Crystal & Symmetry & Theory & Result & experimental value \\
\hline
CoN$_3$Sr$_3$ & P6$_3$/m & r2SCAN & in-plane (ab) hole effective mass 4.2 mₑ; hole eff. mass (c direction) 4.0 mₑ & - \\
C$_{14}$H$_{16}$CuF$_6$N$_8$O$_6$S$_2$ & P$\bar{1}$ & r²SCAN+rVV10 & hole mass 8° off [101] 34 mₑ & - \\
CsWH2F8 & P-1 & r²SCAN+U & effective mass of holes at 10° to the c-axis 5.0 mₑ; hole mass 16° off [1$\bar{1}$0] 8.0 mₑ & - \\
Se & Cc & r²SCAN+rVV10 & hole effective mass m$_h$* at 20° from the (001) normal 0.41 mₑ; hole mass 2° off [10$\bar{1}$] 1.9 mₑ; m$_h$* along b 2.7 mₑ & Se (trigonal, P3121): hole mass = 1.4 m_e (density-of-states) \\